Ca3La2 (R-3m, No. 166), at 4 GPa
functional: DFT-HSE06
cell volume per atom: 35.8 Å³ per atom

ZrTaB4 (Immm, No. 71)
functional: DFT-PBEsol
wavenumber of the lowest-lying optical phonon at the Brillouin zone centre (negative if imaginary): 183.9 1/cm
electron-phonon interaction constant lambda: 0.350
electron mean free path at 300 K: 15.58 nm

Ca3Si (Pnma)
functional: DFT-r2SCAN
average QTAIM atomic volume of Ca: 19.1 Å³
average QTAIM atomic volume of Si: 55.1 Å³

(H3O)In(HPO3)2 (P63mc, No. 186)
functional: r2SCAN+rVV10
E above hull: 55 meV per atom
atomisation energy per atom: 4.29 eV/atom
theoretical density: 3.02 g/cm³

YSc2N3(100) surface (Pmmn, No. 59), 9.7 Å film
functional: HISS
valence band maximum below the vacuum level: 3.73 eV

wurtzite GaN, interstitial arsenic (As_i) diffusion, -1 charge state
functional: DFT-r2SCAN
remark: In r2SCAN a form with the displaced host atom further from the guest, or the host further rearranged, lies up to 0.3 eV below the lowest compact form
Em in the (0 0 1) plane: 1.74 eV
activation barrier for 3D migration (upper bound): 2.03 eV

Rb2BaHg2Se4 (C2/m, No. 12)
functional: r2SCAN+rVV10 shifted to the HSE06 gap
static refractive index n(0): 2.41
high-frequency dielectric constant: 5.80
n at 589 nm: 2.78
Δn(λ → ∞): 0.170
birefringence at 589 nm: 0.397
absorption threshold for vertical transitions at α = 1 μm⁻¹: 1.75 eV

YSc2GaN4 (Pm), on the lattice of YIn2GaN4
functional: SevenNet-0 (machine-learned potential)
wavenumber of the lowest-lying optical phonon at the Brillouin zone centre (negative if imaginary): 114.2 1/cm

Na2Cu7O2(SeO3)4Cl4 (P-1, No. 2)
functional: r2SCAN+U
magnetisation μ0M: 0.074 T

Cs2O2 (Immm, No. 71)
functional: r2SCAN+rVV10
average QTAIM atomic volume of Cs: 34.6 Å³
average QTAIM atomic volume of O: 15.5 Å³

YGaSe2 (R-3m, No. 166)
functional: PET-OMat-S (machine-learned potential)
wavenumber of the lowest-lying optical phonon at the Brillouin zone centre (negative if imaginary): 55.37 1/cm

C8H22MnSi2 (P-1, No. 2)
functional: r2SCAN+rVV10
shear modulus G: 6.6 GPa
Young's modulus E: 16.6 GPa
negative ratio of transverse to axial strain: 0.26
theoretical density: 1.33 g/cm³
bulk modulus (K): 11.2 GPa
AU: 0.91

Heusler Ru2NbGa (Fm-3m, No. 225)
functional: DFT-r2SCAN
interband imaginary permittivity ε″ at 0.5 eV: 4.2
interband imaginary permittivity ε″ at 0.75 eV: 7.6
interband imaginary permittivity ε″ at 1 eV: 11
interband imaginary permittivity ε″ at 1.25 eV: 13
interband imaginary permittivity ε″ at 1.5 eV: 19
interband imaginary permittivity ε″ at 2 eV: 23

Ac3Ga2RhO9 (P-3m1, No. 164)
functional: DFT-r2SCAN
E above hull: 10 meV per atom
atomisation energy per atom: 5.90 eV/atom
theoretical density: 9.49 g/cm³
ΔEf with SOC: -2.746 eV/atom

Cs2Sr2AsBi (P4mm, No. 99), As_i (q = 0) defect, 24-atom cell, from the pure elements
functional: r2SCAN+D3(BJ)
ΔEf: 0.29 eV

KEuF4 (Pnma, No. 62)
functional: DFT-r2SCAN
local magnetic moment on Eu: 5.88 μ_B

a-Ge0.37Ti0.36Si0.27Ox
functional: r2SCAN with HSE06's shift
remark: a learned potential made the glass
calculated optical band gap Eg from the Tauc plot: 4.644 eV
refractive index n at λ = 633 nm: 1.831

Ti3TaNi2 (P4/mmm, No. 123)
functional: DFT-r2SCAN
reflectance dip wavelength: 530 nm
minimum reflectance of the dip: 48 %

FrYSiS4 (P212121, No. 19)
functional: r2SCAN+rVV10
average Bader charge of Fr: 0.85 e
average Bader charge of Y: 2.06 e
average Bader charge of Si: 2.71 e
average Bader charge of S: -1.40 e

Y2CoIr3P4 (P-4m2, No. 115)
functional: DFT-r2SCAN
remark: metallic, and in good metals electrons carry most of the heat
B/G: 2.84
compressional wave velocity: 5.22 km s⁻¹
sound velocity vT (shear mode): 2.56 km s⁻¹
average sound velocity: 2.87 km s⁻¹
θD: 341 K
minimum lattice thermal conductivity κ_min: 0.91 W m⁻¹ K⁻¹

CuTi2O2(PO4)2 (P21/c, No. 14)
functional: DFT-r2SCAN
remark: without LO-TO splitting
top zone-centre optical mode: 1156 1/cm

CoIrAl2 (Fm-3m, No. 225)
functional: DFT-r2SCAN
plasma energy: 4.42 eV
rms band velocity at the Fermi level: 6.43 ×10⁵ m/s
ρλ: 17.2 ×10⁻¹⁶ Ω m²

orthorhombic YF3(010) surface, F-terminated, with YF beneath, from the bulk band edges
functional: DFT-r2SCAN
surface electron affinity χ: 0.99 eV

SrPdGe (P213, No. 198)
functional: DFT-r2SCAN
average Bader charge of Sr: 1.39 e
average Bader charge of Pd: -1.00 e
average Bader charge of Ge: -0.39 e